First-principles data

LaAgSi in Immm
functional: DFT (r2SCAN)
volume of the conventional unit cell (12 atoms): 283.7 Å³

HgCPN in P2_1/m, no. 11
functional: DFT-LDA
volume of the conventional unit cell (8 atoms): 144.6 Å³

MoP (molybdenum monophosphide) in I4_1md, no. 109
functional: DFT (PBEsol)
volume of the conventional unit cell (8 atoms): 113.5 Å³

AlBAs2 in P-4m2, no. 115
functional: DFT (PBEsol)
volume of the conventional unit cell: 143.0 Å³
number of atoms in the cell: 8

WV2LiO6 in R3, no. 146
functional: DFT (r2SCAN)
volume of the conventional unit cell (hexagonal axes, 30 atoms): 305.1 Å³

TlNa2KBrCl3 in Pm, no. 6
functional: hybrid DFT (HSE06)
volume of the conventional unit cell: 230.3 Å³
number of formula units Z: 1

Sn2SiGeS8 in Pmmm
functional: DFT (PBEsol)
volume of the conventional unit cell: 251.5 Å³
number of atoms in the cell: 12

V2W4O17 in P-1
functional: DFT (r2SCAN)
volume of the conventional unit cell (23 atoms): 356.7 Å³

Sn3Si3N8 in Imm2, no. 44
functional: SevenNet-l3i5+D3(BJ) (machine-learned potential)
volume of the conventional unit cell: 304.6 Å³
number of formula units Z: 2
volume per atom: 10.88 Å³

AlAu3 in Fmmm, no. 69
functional: EAM (force field)
volume of the conventional unit cell: 271.3 Å³
number of atoms in the cell: 16

BiSc4Se3 in Pmmm, no. 47
functional: SevenNet-0 (machine-learned potential)
volume of the conventional unit cell: 181.1 Å³
number of formula units Z: 1

CsLiBr2 in P4/nmm
functional: r2SCAN+rVV10
volume of the conventional unit cell: 258.3 Å³
number of atoms in the cell: 8